Compound  Symmetry  Theory  Result
BaAs2O6  I4122  DFT-r2SCAN  unit cell volume 482.8 Å³; number of atoms in the cell 36; volume per atom 13.41 Å³
yttrium orthochromite  R3c  r2SCAN+U  unit cell volume (hexagonal axes) 333.3 Å³; number of atoms in the cell 30
NaCl-type cuprous iodide  -  r2SCAN+D3  unit cell volume 181.5 Å³; number of atoms in the cell 8
IrTiSi  P-62m  DFT-PBEsol  unit cell volume (Z = 3) 128.2 Å³
NbTaSr2O7  Cm  SevenNet-l3i5 (machine-learned potential)  unit cell volume 404.1 Å³; number of atoms in the cell 22
Ca4La2Ru  C2/m  DFT-r2SCAN  unit cell volume (Z = 2) 527.4 Å³; volume per atom 37.67 Å³
sodium indate  R-3m  DFT (LDA)  unit cell volume (hexagonal axes) 143.5 Å³; number of atoms in the cell 12
CuY2S  P21/m  MACE-MPA-0 (machine-learned potential)  unit cell volume (8 atoms) 174.5 Å³
Mg2Pt3Pd8  P-1  DFT-PBEsol  unit cell volume 192.7 Å³; number of formula units Z 1
GaZn2Y3  C2/m  SevenNet-0 (machine-learned potential)  unit cell volume (12 atoms) 275.7 Å³
ZnSbI  Cmcm  rVV10  unit cell volume 417.2 Å³; number of formula units Z 4
SnSi4C7  P-6  DFT (LDA)  unit cell volume (12 atoms) 159.3 Å³